First-principles data

Calculations on InAl3 (Cmmm) with r2SCAN+SOC yield a cell volume of 148.1 Å³ and a number of formula units Z of 2. With r2SCAN+rVV10, we obtain for NaCl-type ErBi a cell volume (8 atoms) of 240.4 Å³. With r2SCAN+rVV10, we obtain for Fe2TeO6 (P21) a cell volume (Z = 2) of 193.1 Å³. With r2SCANh, we obtain for Cu3AsSe3 (R-3) a cell volume (hexagonal axes) of 856.4 Å³, a number of formula units Z of 6 and a volume per atom of 20.39 Å³. With DFT (r2SCAN), we obtain for YMo2N5 (C2/c) a cell volume of 527.0 Å³ and a number of atoms in the cell of 32. Calculations on CaZn2Sb2 (P-3m1) with DFT (r2SCAN) yield a cell volume (5 atoms) of 127.8 Å³ and a volume per atom of 25.55 Å³. Calculations on Li2GeTeO6 (R3) with vdW-DF-cx yield a cell volume (hexagonal axes, 30 atoms) of 315.3 Å³ and a volume per atom of 10.51 Å³. With r2SCAN+rVV10, we obtain for Ru2ZrGe (Fm-3m) a cell volume of 241.8 Å³ and a number of atoms in the cell of 16.